Calculated properties

When holes in Sr4N2S (Cmcm) is calculated with HSE06 + SOC, the absolute Seebeck coefficient S(T = 300 K) at doping level N = 1e+18 cm⁻³ is 549 μV K⁻¹, the absolute Seebeck coefficient S(T = 300 K) at doping level N = 1e+19 cm⁻³ is 352 μV K⁻¹, the absolute Seebeck coefficient S(T = 300 K) at doping level N = 1e+20 cm⁻³ is 166 μV K⁻¹ and the absolute Seebeck coefficient S(T = 300 K) at doping level N = 1e+21 cm⁻³ is 54 μV K⁻¹.
When holes in Ba2YInSe5 (Cmc2_1) is calculated with r2SCAN + SOC, the absolute Seebeck coefficient S(T = 300 K) at doping level N = 1e+18 cm⁻³ is 484 μV K⁻¹, the absolute Seebeck coefficient S(T = 300 K) at doping level N = 1e+19 cm⁻³ is 292 μV K⁻¹, the absolute Seebeck coefficient S(T = 300 K) at doping level N = 1e+20 cm⁻³ is 136 μV K⁻¹ and the absolute Seebeck coefficient S(T = 300 K) at doping level N = 1e+21 cm⁻³ is 42 μV K⁻¹.
We ran HSE06 + SOC on electrons as charge carriers in MoAl3 (C2/m) and found that its absolute Seebeck coefficient S(T = 300 K) at doping level N = 1e+18 cm⁻³ is -153 μV K⁻¹, its absolute Seebeck coefficient S(T = 300 K) at doping level N = 1e+19 cm⁻³ is -159 μV K⁻¹ and its absolute Seebeck coefficient S(T = 300 K) at doping level N = 1e+20 cm⁻³ is -49 μV K⁻¹.
We ran r2SCAN + SOC on electrons in spinel ZnGa2O4 (Fd-3m) and found that its absolute Seebeck coefficient S(T = 300 K) at doping level N = 1e+18 cm⁻³ is -324 μV K⁻¹, its absolute Seebeck coefficient S(T = 300 K) at doping level N = 1e+19 cm⁻³ is -144 μV K⁻¹ and its absolute Seebeck coefficient S(T = 300 K) at doping level N = 1e+20 cm⁻³ is -39 μV K⁻¹.
When electrons as charge carriers in Ba3Zn3(TeO6)(PO4)2 (P321) is calculated with r2SCAN + SOC, the absolute Seebeck coefficient S(T = 300 K) at doping level N = 1e+18 cm⁻³ is -410 μV K⁻¹, the absolute Seebeck coefficient S(T = 300 K) at doping level N = 1e+19 cm⁻³ is -219 μV K⁻¹ and the absolute Seebeck coefficient S(T = 300 K) at doping level N = 1e+20 cm⁻³ is -72 μV K⁻¹.
We ran HSE06 + SOC on holes in lithium monophosphide (P2_1/c) and found that its absolute Seebeck coefficient S(T = 300 K) at doping level N = 1e+18 cm⁻³ is 533 μV K⁻¹, its absolute Seebeck coefficient S(T = 300 K) at doping level N = 1e+19 cm⁻³ is 336 μV K⁻¹, its absolute Seebeck coefficient S(T = 300 K) at doping level N = 1e+20 cm⁻³ is 154 μV K⁻¹ and its absolute Seebeck coefficient S(T = 300 K) at doping level N = 1e+21 cm⁻³ is 49 μV K⁻¹.
When electrons as charge carriers in Ba3Bi2O6 (P-1) is calculated with HSE06 + SOC, the absolute Seebeck coefficient S(T = 300 K) at doping level N = 1e+18 cm⁻³ is -660 μV K⁻¹, the absolute Seebeck coefficient S(T = 300 K) at doping level N = 1e+19 cm⁻³ is -462 μV K⁻¹, the absolute Seebeck coefficient S(T = 300 K) at doping level N = 1e+20 cm⁻³ is -264 μV K⁻¹ and the absolute Seebeck coefficient S(T = 300 K) at doping level N = 1e+21 cm⁻³ is -56 μV K⁻¹.
When holes in LiScSiO4 (Pnma) is calculated with r2SCAN + SOC, the absolute Seebeck coefficient S(T = 300 K) at doping level N = 1e+18 cm⁻³ is 762 μV K⁻¹, the absolute Seebeck coefficient S(T = 300 K) at doping level N = 1e+19 cm⁻³ is 563 μV K⁻¹, the absolute Seebeck coefficient S(T = 300 K) at doping level N = 1e+20 cm⁻³ is 365 μV K⁻¹ and the absolute Seebeck coefficient S(T = 300 K) at doping level N = 1e+21 cm⁻³ is 166 μV K⁻¹.
We ran HSE06 + SOC on holes in rock-salt ZnO (Fm-3m) and found that its absolute Seebeck coefficient S(T = 300 K) at doping level N = 1e+18 cm⁻³ is 795 μV K⁻¹, its absolute Seebeck coefficient S(T = 300 K) at doping level N = 1e+19 cm⁻³ is 597 μV K⁻¹, its absolute Seebeck coefficient S(T = 300 K) at doping level N = 1e+20 cm⁻³ is 400 μV K⁻¹ and its absolute Seebeck coefficient S(T = 300 K) at doping level N = 1e+21 cm⁻³ is 208 μV K⁻¹.
When electrons as charge carriers in Ag2BeGeO4 (I-4) is calculated with r2SCAN + SOC (remark: The undoped crystal's own electrons and holes change the coefficient by 10 μV/K or more up to 10¹⁸ per cm³ at 900 K, and the second set's often at heavier doping and lower temperature too. Those values hang on the gap, and on giving electrons and holes the same relaxation time. r2SCAN usually makes a gap too narrow. HSE06 gives these bands a gap of 2.16 eV), the absolute Seebeck coefficient S(T = 300 K) at doping level N = 1e+18 cm⁻³ is -352 μV K⁻¹, the absolute Seebeck coefficient S(T = 300 K) at doping level N = 1e+19 cm⁻³ is -167 μV K⁻¹ and the absolute Seebeck coefficient S(T = 300 K) at doping level N = 1e+20 cm⁻³ is -48 μV K⁻¹.
When holes in laitakarite (Bi4Se3) (R-3m) is calculated with HSE06 + SOC, the absolute Seebeck coefficient S(T = 300 K) at doping level N = 1e+18 cm⁻³ is -41 μV K⁻¹, the absolute Seebeck coefficient S(T = 300 K) at doping level N = 1e+19 cm⁻³ is -41 μV K⁻¹, the absolute Seebeck coefficient S(T = 300 K) at doping level N = 1e+20 cm⁻³ is -34 μV K⁻¹ and the absolute Seebeck coefficient S(T = 300 K) at doping level N = 1e+21 cm⁻³ is 17 μV K⁻¹.
When electrons as charge carriers in AgInSeS (Cc) is calculated with r2SCAN + SOC (remark: The undoped crystal's own electrons and holes change the coefficient by 10 μV/K or more up to 10¹⁸ per cm³ at 900 K, and the second set's often at heavier doping and lower temperature too. Those values hang on the gap, and on giving electrons and holes the same relaxation time. r2SCAN usually makes a gap too narrow. HSE06 gives these bands a gap of 1.22 eV), the absolute Seebeck coefficient S(T = 300 K) at doping level N = 1e+18 cm⁻³ is -214 μV K⁻¹, the absolute Seebeck coefficient S(T = 300 K) at doping level N = 1e+19 cm⁻³ is -74 μV K⁻¹ and the absolute Seebeck coefficient S(T = 300 K) at doping level N = 1e+20 cm⁻³ is -23 μV K⁻¹.
When electrons as charge carriers in SrTa2N4 (Cmcm) is calculated with r2SCAN + SOC (remark: The undoped crystal's own electrons and holes change the coefficient by 10 μV/K or more up to 10¹⁸ per cm³ at 600 K and up to 10¹⁹ at 900 K, and the second set's often at heavier doping and lower temperature too. Those values hang on the gap, and on giving electrons and holes the same relaxation time. r2SCAN usually makes a gap too narrow. HSE06 gives these bands a gap of 1.15 eV), the absolute Seebeck coefficient S(T = 300 K) at doping level N = 1e+18 cm⁻³ is -418 μV K⁻¹, the absolute Seebeck coefficient S(T = 300 K) at doping level N = 1e+19 cm⁻³ is -226 μV K⁻¹ and the absolute Seebeck coefficient S(T = 300 K) at doping level N = 1e+20 cm⁻³ is -75 μV K⁻¹.
We ran HSE06 + SOC on electrons as charge carriers in thallium bismuth disulfide (R-3m) and found that its absolute Seebeck coefficient S(T = 300 K) at doping level N = 1e+18 cm⁻³ is -232 μV K⁻¹, its absolute Seebeck coefficient S(T = 300 K) at doping level N = 1e+19 cm⁻³ is -94 μV K⁻¹ and its absolute Seebeck coefficient S(T = 300 K) at doping level N = 1e+20 cm⁻³ is -63 μV K⁻¹.
We ran HSE06 + SOC on electrons in Ba2BiInSe5 (Cmc21) and found that its absolute Seebeck coefficient S(T = 300 K) at doping level N = 1e+18 cm⁻³ is -514 μV K⁻¹, its absolute Seebeck coefficient S(T = 300 K) at doping level N = 1e+19 cm⁻³ is -319 μV K⁻¹, its absolute Seebeck coefficient S(T = 300 K) at doping level N = 1e+20 cm⁻³ is -136 μV K⁻¹ and its absolute Seebeck coefficient S(T = 300 K) at doping level N = 1e+21 cm⁻³ is -20 μV K⁻¹.
We ran HSE06 + SOC on holes in Pb3Zr2TiO9 (Cm) and found that its absolute Seebeck coefficient S(T = 300 K) at doping level N = 1e+18 cm⁻³ is 466 μV K⁻¹, its absolute Seebeck coefficient S(T = 300 K) at doping level N = 1e+19 cm⁻³ is 270 μV K⁻¹, its absolute Seebeck coefficient S(T = 300 K) at doping level N = 1e+20 cm⁻³ is 112 μV K⁻¹ and its absolute Seebeck coefficient S(T = 300 K) at doping level N = 1e+21 cm⁻³ is 54 μV K⁻¹.
We ran r2SCAN + SOC on holes in Y3AuO6 (P-1) and found that its absolute Seebeck coefficient S(T = 300 K) at doping level N = 1e+18 cm⁻³ is 630 μV K⁻¹, its absolute Seebeck coefficient S(T = 300 K) at doping level N = 1e+19 cm⁻³ is 433 μV K⁻¹, its absolute Seebeck coefficient S(T = 300 K) at doping level N = 1e+20 cm⁻³ is 249 μV K⁻¹ and its absolute Seebeck coefficient S(T = 300 K) at doping level N = 1e+21 cm⁻³ is 112 μV K⁻¹.
When holes in Li4WO5 (P-1) is calculated with HSE06 + SOC, the absolute Seebeck coefficient S(T = 300 K) at doping level N = 1e+18 cm⁻³ is 764 μV K⁻¹, the absolute Seebeck coefficient S(T = 300 K) at doping level N = 1e+19 cm⁻³ is 566 μV K⁻¹, the absolute Seebeck coefficient S(T = 300 K) at doping level N = 1e+20 cm⁻³ is 368 μV K⁻¹ and the absolute Seebeck coefficient S(T = 300 K) at doping level N = 1e+21 cm⁻³ is 175 μV K⁻¹.
When holes in SrY2O4 (Cmcm) is calculated with r2SCAN + SOC, the absolute Seebeck coefficient S(T = 300 K) at doping level N = 1e+18 cm⁻³ is 710 μV K⁻¹, the absolute Seebeck coefficient S(T = 300 K) at doping level N = 1e+19 cm⁻³ is 511 μV K⁻¹, the absolute Seebeck coefficient S(T = 300 K) at doping level N = 1e+20 cm⁻³ is 315 μV K⁻¹ and the absolute Seebeck coefficient S(T = 300 K) at doping level N = 1e+21 cm⁻³ is 132 μV K⁻¹.
When electrons as charge carriers in 3R-copper indium oxide is calculated with HSE06 + SOC, the absolute Seebeck coefficient S(T = 300 K) at doping level N = 1e+18 cm⁻³ is -395 μV K⁻¹, the absolute Seebeck coefficient S(T = 300 K) at doping level N = 1e+19 cm⁻³ is -205 μV K⁻¹ and the absolute Seebeck coefficient S(T = 300 K) at doping level N = 1e+20 cm⁻³ is -64 μV K⁻¹.
We ran r2SCAN + SOC on electrons as charge carriers in Ba3Cu2Sc2O5S2 (I4/mmm) and found that its absolute Seebeck coefficient S(T = 300 K) at doping level N = 1e+18 cm⁻³ is -416 μV K⁻¹, its absolute Seebeck coefficient S(T = 300 K) at doping level N = 1e+19 cm⁻³ is -225 μV K⁻¹ and its absolute Seebeck coefficient S(T = 300 K) at doping level N = 1e+20 cm⁻³ is -71 μV K⁻¹.
We ran r2SCAN+U + SOC on holes in Zn2Mo3O8 (P6_3mc) (remark: The holes are so heavy that they may hop rather than move in bands, which the calculation assumes) and found that its absolute Seebeck coefficient S(T = 300 K) at doping level N = 1e+18 cm⁻³ is 780 μV K⁻¹, its absolute Seebeck coefficient S(T = 300 K) at doping level N = 1e+19 cm⁻³ is 582 μV K⁻¹, its absolute Seebeck coefficient S(T = 300 K) at doping level N = 1e+20 cm⁻³ is 383 μV K⁻¹ and its absolute Seebeck coefficient S(T = 300 K) at doping level N = 1e+21 cm⁻³ is 184 μV K⁻¹.
We ran r2SCAN + SOC on holes in distrontium cerium oxide (Pbam) and found that its absolute Seebeck coefficient S(T = 300 K) at doping level N = 1e+18 cm⁻³ is 646 μV K⁻¹, its absolute Seebeck coefficient S(T = 300 K) at doping level N = 1e+19 cm⁻³ is 449 μV K⁻¹, its absolute Seebeck coefficient S(T = 300 K) at doping level N = 1e+20 cm⁻³ is 260 μV K⁻¹ and its absolute Seebeck coefficient S(T = 300 K) at doping level N = 1e+21 cm⁻³ is 120 μV K⁻¹.
When electrons as charge carriers in half-Heusler HfPdSn (F-43m) is calculated with r2SCAN + SOC (remark: The undoped crystal's own electrons and holes change the coefficient by 10 μV/K or more up to 10¹⁹ per cm³ at 600 K and up to 10²⁰ at 900 K, and the second set's often at heavier doping and lower temperature too. Those values hang on the gap, and on giving electrons and holes the same relaxation time. HSE06 gives these bands a gap of 0.57 eV), the absolute Seebeck coefficient S(T = 300 K) at doping level N = 1e+18 cm⁻³ is -538 μV K⁻¹, the absolute Seebeck coefficient S(T = 300 K) at doping level N = 1e+19 cm⁻³ is -341 μV K⁻¹, the absolute Seebeck coefficient S(T = 300 K) at doping level N = 1e+20 cm⁻³ is -158 μV K⁻¹ and the absolute Seebeck coefficient S(T = 300 K) at doping level N = 1e+21 cm⁻³ is -44 μV K⁻¹.